Simulation summary

Ag2S3 [Fdd2] by r2SCAN+SOC (remark: The undoped crystal's own electrons and holes change the coefficient by 10 μV/K or more up to 10¹⁸ per cm³ at 900 K, and the second set's often at heavier doping and lower temperature too. Those values hang on the gap, and on giving electrons and holes the same relaxation time. r2SCAN usually makes a gap too narrow. HSE06 gives these bands a gap of 1.71 eV) => intrinsic carrier conc. (T = 600 K) 4.5e+15 cm⁻³, intrinsic carrier conc. (T = 900 K) 2.5e+17 cm⁻³
Ca2LiGa3Al4 [P-4m2] by DFT-PBEsol => N(E) within ~0.2 eV of EF 0.229 states/eV per atom
monoclinic Tl3Bi2I9 [P2_1/c] by r2SCAN+rVV10 => energy above hull (E_hull) 2 meV/atom, cohesive energy 2.41 eV/atom, density 6.27 g/cm^3, formation energy with SOC -0.528 eV/atom
rhombohedral B6P (boron subphosphide) [R-3m] by BLYP => ΔHf -0.31 eV/atom; vs experiment: formation enthalpy -129.7 kJ/mol (298 K, from white phosphorus; uncertainty up to 25 kcal/mol; assumed Debye temperature used, vapour equilibrium)
BaAg2SnSeS3 [P1] by r2SCAN+rVV10 => B/G 2.43, P-wave velocity VP 3.46 km s⁻¹, shear sound velocity 1.78 km s⁻¹, vm 2.00 km s⁻¹, TD 202 K, κL,min 0.45 W/mK
CaAl4S7 [Pmn21] by r2SCAN shifted to the HSE06 gap => direct optical absorption onset E_onset at 1 μm⁻¹ 4.83 eV, calculated E_onset − Eg 0.31 eV, direct optical absorption onset E_onset at 10 μm⁻¹ 5.16 eV, coefficient of direct absorption for 589 nm light 0.00 per μm, ideal solar conversion efficiency of a 0.5 micron thick PV cell without phonon-assisted absorption 0.0 %
monoclinic Co3(AsO4)2 (cobalt arsenate) [P2_1/c] by r2SCAN+U => single-crystal elastic constant C46 -1.7 GPa
monoclinic Ca2GaBiP [P2_1/m] by r2SCAN+rVV10 => DOS at EF with SOC 0.39 per eV per atom
tetragonal FeNi5Zn4 [P4/mmm] by DFT-r2SCAN => plasma frequency 5.49 eV, r.m.s. Fermi speed 6.30 ×10⁵ m/s, interconnect figure of merit ρλ 11.6 ×10⁻¹⁶ Ω m², lowest free-carrier plasma energy 5.19 eV, ħω_p (max) 6.04 eV, electrical resistivity times electron mean free path (ρ·λ) for transport along the best axis 11.1 ×10⁻¹⁶ Ω m²
Zn2Ga3Al7 [P2/m] by DFT-r2SCAN => ΔHf 0.11 eV/atom
orthorhombic BaCaMgAsP [Cmc2_1] by r2SCAN+rVV10 => Ba-projected ⟨ωph⟩ 82 cm⁻¹, Ca-projected ⟨ωph⟩ 177 cm⁻¹, Mg-projected ⟨ωph⟩ 243 cm⁻¹, As-projected ⟨ωph⟩ 140 cm⁻¹, P-projected ⟨ωph⟩ 216 cm⁻¹
SnNb2O6 [C2/c] by r2SCANh => calculated smallest direct band-gap energy Eg,dir 2.65 eV, density 5.72 g/cm^3, decomposition energy ΔEd (compound minus competing phases) -23 meV/atom
cubic IrAgCuAl [F-43m], keeping the IrPdCuAl lattice by DFT-PBEsol => calculated band gap Eg 0.00 eV
amorphous Zr0.63Si0.29Y0.08O1.96 by r2SCAN+rVV10 (remark: a learned potential made the glass) => mean Born charge of O -2.27 e, mean Born charge of Si 3.51 e, mean Born charge of Y 3.93 e, mean Born charge of Zr 4.93 e
monoclinic CsRb2ZrCl8 [P2/m] by r2SCAN+rVV10 => energy above hull (E_hull) 48 meV/atom, cohesive energy 3.72 eV/atom, density 3.15 g/cm^3
monoclinic CsCo2ScCl8 [C2/m] by r2SCAN+U+rVV10 => average on-site plus induced spin moment μs per Co 3 μ_B
tetragonal La4FeBi2 [I4/mmm] by r2SCAN+rVV10 => Bader partial charge averaged over La sites 1.15 e, Bader partial charge averaged over Fe sites -1.21 e, Bader partial charge averaged over Bi sites -1.71 e
Li8RhO6 [R-3] by DFT-r2SCAN => Bader partial charge averaged over Li sites 0.88 e, Bader partial charge averaged over Rh sites 1.52 e, Bader partial charge averaged over O sites -1.42 e
Ti3Rh5 [Pbam] by DFT-r2SCAN => single-crystal elastic constant C44 98.4 GPa, single-crystal elastic constant C55 100 GPa, single-crystal elastic constant C66 50.9 GPa
triclinic CaFeV(P2O7)2 [P1] by r2SCAN+U => net magnetic moment μ 0.14 μ_B/atom
w-BN [P63mc], +2.4% uniaxial strain along [1-100], other dimensions held by DFT-r2SCAN => calculated band gap Eg 5.72 eV; vs experiment: unstrained BN (phase not stated): band gap 6.4 eV (300 K, indirect)
orthorhombic CuNiAsS2 [Cmc2_1] by DFT-r2SCAN => electron occupation of the 3d subshell per copper atom 9.6, DOS-weighted average of E − EF over occupied Cu 3d states -2.55 eV, electron occupation of the 3d subshell per nickel atom 8.7, DOS-weighted average of E − EF over occupied Ni 3d states -2.89 eV, electron occupation of the 4s subshell per arsenic atom 1.8, DOS-weighted average of E − EF over occupied As 4s states -11.39 eV
tetragonal MgMo4Ir5 [P4/mmm] by DFT-r2SCAN => NN Mo–Ir separation 2.67 Å, NN Mg–Ir separation 2.76 Å
tetragonal BaLa2Cr2O7 [I4/mmm] by DFT-HSE06 => largest magnitude of the magnetisation integrated over one Cr-centred atomic sphere 2.40 μ_B
orthorhombic Y2Hf3Ge4 [Pnma] by DFT-r2SCAN => density 9.03 g/cm^3, decomposition energy ΔEd (compound minus competing phases) 8 meV/atom, cohesive energy 5.65 eV/atom, Fermi-level density of states 0.56 per eV per atom
SnSe(100) (Pnma)/rhombohedral Al2O3(01-12), lattice match 2 by r2SCAN+rVV10 => work of separation 0.480 J/m², shortest interatomic distance across the interface 2.70 Å, interfacial dipole 0.178 eV
orthorhombic K2ZnH4 (potassium tetrahydridozincate) [Pnma] by DFT-r2SCAN => highest phonon frequency ω_max 1591 cm⁻¹, highest zone-center longitudinal optical phonon frequency 1591 cm⁻¹, average phonon frequency 553 cm⁻¹, Debye temperature from the mean phonon frequency 1061 K, largest phonon band gap 683 cm⁻¹, zero-point energy 102.9 meV/atom
monoclinic KAgSrCl4 [P2_1/m] by r2SCAN+rVV10 => ΔHf -2.03 eV/atom
trigonal Ti8O [P-3m1] by DFT-r2SCAN => ΔHf -0.62 eV/atom
Nb6PdPt [Pm-3] by DFT-r2SCAN => single-crystal elastic constant C11 383 GPa, single-crystal elastic constant C12 118 GPa, single-crystal elastic constant C44 61.9 GPa
rhombohedral Au2In2SnSb [R3m] by DFT-r2SCAN => electron-phonon resistivity at 300 K 20.4 μΩ·cm
hexagonal Sc6CuAs2 [P-62m] by DFT-r2SCAN => electric field gradient Vzz at Cu 2.54 ×10²¹ V/m², η of the EFG at Cu 0.00, magnitude of the Cu quadrupole coupling constant 13.5 MHz, max. NQR freq. (Cu) 6.75 MHz, electric field gradient Vzz at As 0.10 ×10²¹ V/m², η of the EFG at As 0.00